1. Ni₃Sb (nickel antimonide) (P6₃/mmc, #194): PET-OMat-S (machine-learned potential) cell volume V 103.1 Å³, number of atoms in the cell 8
2. Zr₂V₄Ge₃C₃ (C2/c, #15): DFT-r2SCAN volume of the conventional unit cell 630.2 Å³, number of atoms in the cell 48
3. C4H7BrINTe2 (Cc): DFT-r2SCAN unit-cell volume 1072 Å³, number of formula units Z 4, volume per atom 16.76 Å³
4. VWN₃ (vanadium tungsten nitride) (Pca2₁, #29): r²SCAN+rVV10 unit cell volume 384.0 Å³, number of atoms in the cell 40
5. Ho-Ru-Ga compound HoRuGa₃ (Pm3̄m, #221): DFT-PBEsol conventional cell volume 252.4 Å³, number of atoms in the cell 15
6. K₂ZnSnSe₄ (potassium zinc tin selenide) (I4̄2m, #121): DFT-PBEsol conventional cell volume (Z = 2) 424.7 Å³, volume per atom 26.55 Å³
7. WTiSe₄ (tungsten titanium selenide) (P6̄m2, #187): GFN1-xTB (tight binding) unit cell volume (6 atoms) 112.7 Å³
8. rhombohedral KIO₃ (R3m, #160): DFT-r2SCAN cell volume (hexagonal axes) 268.1 Å³, number of atoms in the cell 15
9. Co-Ni-Al compound CoNi₃Al₈ (Pm3̄m, #221): DFT-PBEsol unit cell volume 178.0 Å³, number of formula units Z 1
10. Au-Mn compound AuMn (Pm3̄m, #221): WC (remark: not the ground state) unit cell volume (2 atoms) 31.73 Å³
11. TlBaOBr (P21/m): rev-vdW-DF2 unit cell volume (8 atoms) 222.1 Å³
12. Te₂Se (C2, #5): r²SCAN+rVV10 unit cell volume (Z = 2) 188.5 Å³